orthorhombic Cr3MoC2 [Fmm2]; PBEsol; cell volume V: 227.9 Å³; number of atoms in the cell: 24
orthorhombic Bi2TiO5 [Cmc21]; r2SCAN; cell volume V: 496.0 Å³; number of formula units Z: 4; volume per atom: 15.50 Å³
hcp Tb [P63/mmc]; revPBE; cell volume V (2 atoms): 67.14 Å³
orthorhombic ordered AlSb0.25As0.75 [Pmm2]; PBEsol; cell volume V: 195.3 Å³; number of atoms in the cell: 8; volume per atom: 24.41 Å³
triclinic Li2Mg27Zn8Hf2O40 [P1]; r2SCAN; cell volume V (79 atoms): 756.8 Å³; volume per atom: 9.580 Å³
BeGa2Te4 [I-4]; HSE06; cell volume V (14 atoms): 401.6 Å³
Ba2Au6GaSi2 [R-3m]; r2SCAN; cell volume V (hexagonal axes): 827.3 Å³; number of formula units Z: 3
ScZnAlSn [Pmmm]; HSE06; cell volume V (Z = 1): 75.45 Å³
tetragonal Rb2Sc2F4Br3Cl [I4mm]; r2SCAN; cell volume V: 594.7 Å³; number of formula units Z: 2
orthorhombic WPt [Pmma]; PBEsol; cell volume V: 60.22 Å³; number of formula units Z: 2
rhombohedral CeB3C3 [R3m]; PET-OMat-S (machine-learned potential); cell volume V (hexagonal axes, 21 atoms): 204.6 Å³
TiPtS3O [Cm]; r2SCAN; cell volume V: 440.4 Å³; number of formula units Z: 4